| Formula | Space group | Functional | Density of states at the Fermi level [per eV per atom] |
|---|---|---|---|
| Cu5Au | Cm | DFT (r2SCAN) | 0.29 |
| Pd6InGe | P4/mmm | DFT (r2SCAN) | 0.67 |
| ZrAuB | Cmcm | DFT (r2SCAN) | 0.25 |
| LaPd2Au4 | I4/mmm | DFT (r2SCAN) | 0.36 |
| PuMnRuSi2 | I-4m2 | DFT (r2SCAN) | 0.64 |
| TbPdGe2 | Immm | DFT (r2SCAN) | 0.33 |
| YRh3Zn2 | P6/mmm | DFT (r2SCAN) | 0.57 |
| YMg2Si2 | I4/mmm | DFT (r2SCAN) | 0.39 |
| YPdAl4Ge2 | R-3m | DFT (r2SCAN) | 0.19 |
| SrIrAs | P2_13 | DFT (r2SCAN) | 0.21 |
| Sr2PtAgSn2 | Pmc2_1 | DFT (r2SCAN) | 0.49 |
| zirconium(I) bromide (ZrBr) | R-3m | r2SCAN+rVV10 | 0.16 |
| La2Pt3Cu | Fmmm | DFT (r2SCAN) | 0.61 |
| Pd2Cu2As | C2/c | DFT (r2SCAN) | 0.34 |
| Sc2Fe2In | C2/m | DFT (r2SCAN) | 0.78 |
| Y2CoGe4 | Amm2 | DFT (r2SCAN) | 0.44 |